Simulation summary

non-crystalline As0.15Te0.33Se0.26S0.26 was studied in r2SCAN+rVV10 (remark: a learned potential made the glass), where its S_vib at room temperature equals 5.16 k_B per atom and its zero-point energy per atom equals 26.3 meV atom⁻¹.
Within r2SCAN+rVV10, amorphous Ti89Si11 oxide (remark: a learned potential made the glass) is found to have a S_vib at room temperature of 2.01 k_B per atom and a zero-point energy per atom of 78.2 meV atom⁻¹.
a-Ga–Sn–Zn–O (15.1 at.% Ga, 15.1 at.% Sn, 8.5 at.% Zn and 61.3 at.% O) was studied in r2SCAN+rVV10 (remark: a learned potential made the glass), where its S_vib at room temperature equals 2.41 k_B per atom and its zero-point energy per atom equals 67.8 meV atom⁻¹.
Within r2SCAN+rVV10, amorphous Zr91La9 oxide (remark: a learned potential made the glass) is found to have a S_vib at room temperature of 2.31 k_B per atom and a zero-point energy per atom of 66.7 meV atom⁻¹.
a-Sn–Ge–W–Al–O (15.9 at.% Sn, 8.9 at.% Ge, 5.4 at.% W, 1.6 at.% Al and 68.2 at.% O) was studied in r2SCAN+rVV10 (remark: a learned potential made the glass), where its S_vib at room temperature equals 2.36 k_B per atom and its zero-point energy per atom equals 73.9 meV atom⁻¹.
Within r2SCAN+rVV10, a-Ta–Nb–O (21.7 at.% Ta, 6.9 at.% Nb and 71.4 at.% O) (remark: a learned potential made the glass) is found to have a S_vib at room temperature of 2.44 k_B per atom and a zero-point energy per atom of 71.4 meV atom⁻¹.
a-Ti–Hf–O (26 at.% Ti, 7.3 at.% Hf and 66.7 at.% O) was studied in r2SCAN+rVV10 (remark: a learned potential made the glass), where its S_vib at room temperature equals 2.10 k_B per atom and its zero-point energy per atom equals 73.6 meV atom⁻¹.
Within r2SCAN+rVV10, amorphous Zr66Ti34 oxide (remark: a learned potential made the glass) is found to have a S_vib at room temperature of 2.16 k_B per atom and a zero-point energy per atom of 70.8 meV atom⁻¹.
amorphous Al55Si29Na16 oxide was studied in r2SCAN+rVV10 (remark: a learned potential made the glass), where its S_vib at room temperature equals 1.80 k_B per atom and its zero-point energy per atom equals 91.6 meV atom⁻¹.
WNiSi amorphous alloy (atomic ratio W:Ni:Si = 58:28:14) was studied in r2SCAN (remark: a learned potential made the glass), where its S_vib at room temperature equals 3.99 k_B per atom and its zero-point energy per atom equals 33.8 meV atom⁻¹.
amorphous Hf80Ta15Zr5 oxide was studied in r2SCAN+rVV10 (remark: a learned potential made the glass), where its S_vib at room temperature equals 2.43 k_B per atom and its zero-point energy per atom equals 68.6 meV atom⁻¹.
Within r2SCAN, a-Fe0.55Co0.2Ta0.05B0.2 (remark: a learned potential made the glass) is found to have a S_vib at room temperature of 3.03 k_B per atom and a zero-point energy per atom of 48.3 meV atom⁻¹.
Within r2SCAN+rVV10, a-SiSe (atomic ratio Si:Se = 46:54) (remark: a learned potential made the glass) is found to have a S_vib at room temperature of 3.78 k_B per atom and a zero-point energy per atom of 43.2 meV atom⁻¹.
Within r2SCAN+rVV10, a-Hf–Al–Zr–Si–O (20.5 at.% Hf, 5.5 at.% Al, 5.5 at.% Zr, 2.7 at.% Si and 65.8 at.% O) (remark: a learned potential made the glass) is found to have a S_vib at room temperature of 2.21 k_B per atom and a zero-point energy per atom of 74.0 meV atom⁻¹.
amorphous Al85Y15 oxide was studied in r2SCAN+rVV10 (remark: a learned potential made the glass), where its S_vib at room temperature equals 1.72 k_B per atom and its zero-point energy per atom equals 86.7 meV atom⁻¹.
Within r2SCAN+rVV10, a-GeSbSe (atomic ratio Ge:Sb:Se = 50:11:39) (remark: a learned potential made the glass) is found to have a S_vib at room temperature of 4.79 k_B per atom and a zero-point energy per atom of 26.5 meV atom⁻¹.